DFT results

Within r2SCAN with HSE06 band edges, the point defect v_P in hexagonal calcium monophosphide (space group P-62m, no. 189) (Wyck. 4h, x/a = 1/3, y/b = 2/3, z/c = 0.2, growth limit with the lowest defect E_f) (remark: further charges may be stable) is found to have an energy of formation for net charge +1 with the electron chemical potential at the VBM of 0.29 eV. α-diterbium trisulfide was studied in r2SCAN shifted to the HSE06 gap, where its na(589 nm) equals 2.93, its n (E ∥ b, λ = 589 nm) equals 2.92 and its index of refraction along c at a wavelength of 589 nm equals 3.03. tetragonal Cu1 Ga2 Ir4 Ni1 (space group P4/mmm, no. 123) was studied in r2SCAN+SOC, where its m_orb(Ir) for M ∥ c equals 0.040 μ_B, its m_orb(Cu) for M ∥ c equals -0.014 μ_B and its copper orbital moment m_orb for S ∥ a equals -0.005 μ_B. Within r2SCAN with HSE06 band edges, C on B's site in B2CS (space group I-42d) (in the growth that favours it most) (remark: further charges may be stable) is found to have a midgap formation energy of 2.93 eV. Within DD-r2SCANH with spin-orbit coupling, ZnBeSe2 (space group I-42d) is found to have a calculated energy gap of 3.94 eV. rhombohedral ordered In0.5Ga0.5P (space group R3m, no. 160) was studied in CHGNet 0.3.0 (machine-learned potential), where its volume per atom equals 23.2 Å^3/atom. monoclinic Br1 I2 Lu1 (space group P21/m, no. 11) was studied in r2SCAN+D3(BJ) (remark: without LO-TO splitting), where its highest phonon wavenumber at q = 0 (without LO–TO splitting) equals 164 cm-1. The (210) surface of MgBe4Se5 (space group I-4) was studied in r2SCAN+rVV10, where its surface formation energy equals 0.64 J/m2. rhombohedral As2 Bi2 Sr1 (space group R-3m, no. 166) was studied in r2SCAN+rVV10, where its electric field gradient Vzz at Sr equals 1.12 ×10²¹ V/m², its ηQ(Sr) equals 0.00, its magnitude of e²qQ/h at the Sr site equals 8.27 MHz, its frequency of the uppermost Sr NQR line equals 1.38 MHz, its electric field gradient Vzz at Bi equals -43.5 ×10²¹ V/m² and its ηQ(Bi) equals 0.00. Within HSE, orthorhombic Ga2 In1 N3(310) (space group Cmc21, no. 36) (terminated by InGa2N2 over N, from the bulk band edges) is found to have a surface electron affinity of 3.92 eV. Within r2SCAN+rVV10, rhombohedral Al2 Mg1 Te4 (space group R-3m, no. 166) is found to have a mn* parallel to the (001) plane of 0.28 m0 and an electron effective mass along the c axis of 0.58 m0. Within r²SCAN, rhombohedral Mg1 Rh8 Y3 (space group R3m, no. 160) is found to have a K0 of 166 GPa. Within r²SCAN, rhombohedral Ir9 Sr1 Y2 (space group R-3m, no. 166) is found to have a bare conduction-electron plasma energy Ep of 3.10 eV, an energy of the lowest plasmon mode of 14.29 eV, a plasmonic quality factor −ε1/ε2 at 633 nm of 0.30, a solar absorptance αs (opaque) of 35 %, a visible transmittance T_vis at a film thickness of 10 nm of 15 % and a width of the hyperbolic frequency range of 0.00 eV. orthorhombic Sc2 Si1 (space group Cmcm, no. 63) was studied in HSE, where its DOS near EF (about ±0.2 eV) equals 0.308 states/eV per atom. monoclinic Na1 P2 S6 Sb1 (space group P21/c, no. 14) was studied in r²SCAN, where its me* equals 1.20 m0. zincblende magnesium monosulfide(100) (terminated by half a plane of Mg over S, from the bulk band edges) was studied in r²SCAN, where its surface ionization potential (IP) equals 5.76 eV. YIn3Se4 (space group R-3m) was studied in r2SCAN+rVV10, where its energy spacing of the two uppermost valence bands equals 1.66 eV. Within r²SCAN, tetragonal C1 La2 Ni1 Pd1 (space group P4/mmm, no. 123) is found to have a bare conduction-electron plasma energy Ep of 3.81 eV, a minimum unscreened ħω_p over polarizations of 3.25 eV, an energy of the lowest plasmon mode of 7.59 eV, a solar absorptance αs (opaque) of 49 %, a visible transmittance T_vis at a film thickness of 10 nm of 26 % and a width of the hyperbolic frequency range of 0.00 eV. Within r2SCAN+U+rVV10 shifted to the HSE06 gap, alpha-oxovanadium(IV) sulfate is found to have a zero-frequency electronic refractive index of 1.87, an electronic dielectric constant of 3.49, a 589 nm refractive index of 1.90, a static electronic birefringence of 0.206, a birefringence at 589 nm of 0.219 and an Abbe no. of 37. In experiments on VO(SO4) (phase not stated), the refractive index is 1.845 (at 589 nm, greatest principal value). monoclinic Co2 O5 P1 (space group C2/c, no. 15) was studied in HSE, where its max. abs. magnetic moment per Co atom (within atomic spheres) equals 3.03 μ_B. TaW4Cr4 (space group I4/mmm) (at 12 GPa) was studied in GGA-PBEsol, where its DOS near EF (about ±0.2 eV) equals 0.548 states/eV per atom. cubic B1 Ni3 Zr1 (space group Pm-3m, no. 221) was studied in HSE, where its formation enthalpy equals -0.29 eV per atom. The point defect Li_Sr in monoclinic ordered SrSe0.25S0.75 (space group C2/m, no. 12) (Wyckoff 4i, at 0.37 0 0.13 in direct coordinates) was studied in r2SCAN+rVV10 with HSE06 band edges (remark: further charges may be stable), where its PL FWHM (300 K, electron capture, initial charge 0) equals 0.41 eV. trigonal N8 O6 P6 Sr3 (space group P-3, no. 147) (T/K = 600) was studied in r²SCAN, where its lattice thermal conductivity along the a axis equals 2.4 W/mK, its LTC along the b-axis equals 2.4 W/mK and its κph ∥ c equals 1.3 W/mK. rhombohedral Ba1 Bi2 Hf1 (space group R-3m, no. 166) was studied in rev-vdW-DF2, where its K0 equals 45 GPa. Within r²SCAN, hexagonal Al3 Co9 Cu4 Ni4 Y4 (space group P6/mmm, no. 191) is found to have a calculated energy gap of 0.00 eV. tetragonal Cu2 F8 K1 (space group I422, no. 97) was studied in r²SCAN, where its g(EF) equals 0.94 per eV per atom. triclinic C26H18Br4CuN4O2 (space group P-1, no. 2) was studied in r2SCAN+rVV10, where its magnitude of e²qQ/h at the O site equals 8.91 MHz and its frequency of the uppermost O NQR line equals 2.62 MHz. The Mössbauer hyperfine parameters of 193Ir in tetragonal Ir1 O7 Sr3 Ti1 (space group I4mm, no. 107) was studied in r²SCAN, where its isomer shift at Ir nuclei with respect to a metallic Ir absorber equals -1.22 mm/s. monoclinic N2 S3 Sc4 (space group C2/m, no. 12) (T/K = 600) was studied in r²SCAN, where its lattice thermal conductivity along the a axis equals 3.6 W/mK, its LTC along the b-axis equals 6.0 W/mK and its κph ∥ c equals 3.7 W/mK. triclinic Cl5 F3 Ge1 Nb1 (space group P-1, no. 2) was studied in r2SCAN+rVV10, where its calculated energy gap equals 1.94 eV. Within r²SCAN, cubic Au1 Ba2 O6 Sc1 (space group Fm-3m, no. 225) is found to have a closest Au–O contact distance of 2.01 Å, a closest Sc–O contact distance of 2.09 Å and a closest Ba–O contact distance of 2.90 Å.